Simulation summary

With PBE+D4, we obtain for AgBiOTe in P4/nmm a unit cell volume of 169.1 Å³ and a number of formula units Z of 2.
With SevenNet-0 (machine-learned potential), we obtain for YCd2SbO6 in R3 a unit cell volume (hexagonal axes) of 410.7 Å³ and a number of atoms in the cell of 30.
With GGA-PBEsol, we obtain for Y3Sb2Se in P-3m1 a unit cell volume (6 atoms) of 160.5 Å³.
Calculations on Sc2RuFeO6 in R3 with GGA-PBE yield a unit cell volume (hexagonal axes, Z = 3) of 336.6 Å³.
With BEEF-vdW, we obtain for Hf2RePt in P4/mmm a unit cell volume (Z = 1) of 72.03 Å³.
With r²SCAN, we obtain for Sn2Ge5Si in P3m1 a unit cell volume of 203.4 Å³ and a number of formula units Z of 1.
With HSE, we obtain for B2O2NH in Cc a unit cell volume (Z = 4) of 263.8 Å³ and a volume per atom of 10.99 Å³.
With GGA-PBE, we obtain for ZnSiBi2 in R3m a unit cell volume (hexagonal axes) of 383.3 Å³ and a number of atoms in the cell of 12.
With PET-OMat-S (machine-learned potential), we obtain for PtPdNi2Ge4 in Pm a unit cell volume (Z = 1) of 122.1 Å³ and a volume per atom of 15.26 Å³.
With GGA-PBEsol, we obtain for Y2ZrO5 in Pnma a unit cell volume of 448.0 Å³ and a number of atoms in the cell of 32.
With r2SCAN+rVV10, we obtain for Hg3AsSe4I in P63mc a unit cell volume of 519.3 Å³ and a number of atoms in the cell of 18.
Calculations on LiZr2TaC2S2 in R-3m with r²SCAN yield a unit cell volume (hexagonal axes) of 345.4 Å³ and a number of formula units Z of 3.
Calculations on Mg6Bi2N in Fm-3m with GGA-PBEsol yield a unit cell volume (36 atoms) of 731.6 Å³.
With PET-OMat-S (machine-learned potential), we obtain for GeSi2N4 in P21/m a unit cell volume of 158.0 Å³ and a number of formula units Z of 2.
Calculations on Ti5W4 in P-3m1 with HISS yield a unit cell volume (9 atoms) of 145.8 Å³.
With GGA-PBE, we obtain for Ta2Nb4AsP5 in Cm a unit cell volume of 389.4 Å³ and a number of atoms in the cell of 24.